Calculations on La11Zn4Al9 [Cmmm] with DFT (r2SCAN) yield a Bader partial charge averaged over La sites of 1.10 e, a Bader partial charge averaged over Zn sites of -1.02 e and a Bader partial charge averaged over Al sites of -0.88 e.
With r²SCAN+rVV10, we obtain for C16H13BrFN3O2S [P-1] a Bader partial charge averaged over C sites of 0.14 e, a Bader partial charge averaged over H sites of 0.09 e, a Bader partial charge averaged over O sites of -1.38 e, a Bader partial charge averaged over N sites of -1.01 e, a Bader partial charge averaged over S sites of 3.10 e and a Bader partial charge averaged over Br sites of -0.11 e.
With DFT (r2SCAN), we obtain for Ti5InGa4 [P4/mmm] a Bader partial charge averaged over Ti sites of 0.93 e, a Bader partial charge averaged over In sites of -0.77 e and a Bader partial charge averaged over Ga sites of -0.97 e.
Calculations on BaPdO3 [C2/m] with DFT (r2SCAN) yield a Bader partial charge averaged over Ba sites of 1.63 e, a Bader partial charge averaged over Pd sites of 1.41 e and a Bader partial charge averaged over O sites of -1.01 e.
With DFT (r2SCAN), we obtain for ScCuAuGa [F-43m] a Bader partial charge averaged over Sc sites of 1.59 e, a Bader partial charge averaged over Cu sites of -0.38 e, a Bader partial charge averaged over Au sites of -1.32 e and a Bader partial charge averaged over Ga sites of 0.12 e.